{"compound": "CaCdBe₂F₈", "space_group": "I4̄, #82", "method": "r2SCAN", "magnetization M [μB per atom]": 0.0}
{"compound": "HfTiIr", "space_group": "I4mm, #107", "method": "r2SCAN", "magnetization M [μB per atom]": 0.0}
{"compound": "Ni₂CoCuIn₂", "space_group": "P3m1, #156", "method": "LDA", "magnetization M [μB per atom]": 0.1}
{"compound": "YVFe₄", "space_group": "F4̄3m, #216", "method": "r2SCAN", "magnetization M [μB per atom]": 1.0}